Cd2 K2 O6 Te1 (C2/m, #12); r2SCAN; mean Bader basin volume (K) 19.1 Å³; mean Bader basin volume (Cd) 15.1 Å³; mean Bader basin volume (Te) 8.8 Å³; mean Bader basin volume (O) 15.1 Å³
silver lanthanum tungstate (P-1, #2); r2SCAN; mean Bader basin volume (Ag) 18.8 Å³; mean Bader basin volume (La) 18.6 Å³; mean Bader basin volume (W) 9.3 Å³; mean Bader basin volume (O) 13.7 Å³
Co1 Ga4 Ti5 (P4/mmm, #123); r2SCAN; mean Bader basin volume (Ti) 11.5 Å³; mean Bader basin volume (Co) 16.3 Å³; mean Bader basin volume (Ga) 19.2 Å³
C12H24CuN10O8 (P-1, #2); r2SCAN+rVV10; mean Bader basin volume (Cu) 9.5 Å³; mean Bader basin volume (C) 9.5 Å³; mean Bader basin volume (O) 18.2 Å³; mean Bader basin volume (N) 13.5 Å³; mean Bader basin volume (H) 3.2 Å³